| crystal | space group | method | remark | result |
|---|---|---|---|---|
| rhombohedral Sr2NiRh intermetallic | R3m, No. 160 | r2SCAN | - | cell volume (hexagonal axes, 12 atoms) 369.1 Å³; volume per atom 30.76 Å³ |
| Co7Ni | I4/mmm | r2SCAN | - | volume of the unit cell (16 atoms) 174.8 Å³ |
| CuAuSn8 | C222 | PET-OMat-S (machine-learned potential) | - | unit cell volume (Z = 2) 511.5 Å³; volume per atom 25.57 Å³ |
| LaGe | Cmcm | MACE-MPA-0 (machine-learned potential) | - | volume of the unit cell (Z = 4) 233.8 Å³ |
| CaPb2SnTe4 | P4/mmm | HSE06 | - | unit cell volume (8 atoms) 268.7 Å³; volume per atom 33.59 Å³ |
| KLuS2 | R-3m | LDA | - | cell volume (hexagonal axes) 275.4 Å³; number of atoms in the cell 12 |
| orthorhombic Sc8TaSbS4 | Amm2, No. 38 | r2SCAN | - | cell volume 579.8 Å³; number of atoms in the cell 28 |
| monoclinic ScMg3Zr2 intermetallic | C2/m, No. 12 | r2SCAN | - | volume of the conventional unit cell 551.8 Å³; number of atoms in the cell 24 |
| triclinic vanadium nickel antimonide (V3NiSb5) | P1, No. 1 | r2SCAN+rVV10 | - | volume of the conventional unit cell (Z = 8) 1498 Å³ |
| monoclinic Hf4BN2 | C2/m, No. 12 | r2SCAN | - | unit cell volume (14 atoms) 196.8 Å³ |
| orthorhombic strontium platinum silicide (SrPtSi3) | Fmm2, No. 42 | r2SCAN | - | cell volume V (Z = 4) 369.9 Å³ |
| 2H-TaS2 | - | PBE+D3(BJ) | - | volume of the conventional unit cell (6 atoms) 110.7 Å³ |
| orthorhombic Rb3Ag2Au5 intermetallic | Cmmm, No. 65 | r2SCAN | - | volume of the conventional unit cell (Z = 2) 558.0 Å³ |
| tetragonal lithium copper silicide (Li5CuSi2) | P-4m2, No. 115 | r2SCAN | - | unit cell volume (Z = 1) 107.2 Å³ |
| orthorhombic TaRuRhIr intermetallic | Pmmm, No. 47 | r2SCAN | - | conventional cell volume 58.24 Å³; number of atoms in the cell 4 |
| monoclinic Zr5As2Te4 | C2/m, No. 12 | r2SCAN+rVV10 | - | volume of the unit cell (22 atoms) 546.0 Å³ |
| monoclinic Cu4Hg2SiGeS8 | Pm, No. 6 | HISS | - | conventional cell volume 314.1 Å³; number of formula units Z 1; volume per atom 19.63 Å³ |
| tetragonal CoNi5In2 intermetallic | I4/mmm, No. 139 | HISS | doubtful: the cell isn't fully relaxed | cell volume V (Z = 2) 229.3 Å³ |
| monoclinic Ge2TeS6 | C2, No. 5 | r2SCAN+rVV10 | - | unit cell volume 3712 Å³; number of formula units Z 16 |
| tetragonal mercury thallium antimonide (HgTl2Sb) | P4/mmm, No. 123 | r2SCAN+rVV10 | - | volume of the unit cell 110.5 Å³; number of formula units Z 1 |
| Heusler Co2MnSi | Fm-3m, No. 225 | r2SCAN | - | conventional cell volume 174.1 Å³; number of atoms in the cell 16; volume per atom 10.88 Å³ |
| B27-TiB | - | PBE | - | unit cell volume (8 atoms) 85.25 Å³ |
| η-TiNi3 | P63/mmc, No. 194 | PBE | - | unit-cell volume 188.2 Å³; number of formula units Z 4; volume per atom 11.76 Å³ |
| tetragonal titanium vanadium palladium silicide (TiVPd2Si4) | P4/mmm, No. 123 | LDA | - | cell volume 105.6 Å³; number of formula units Z 1 |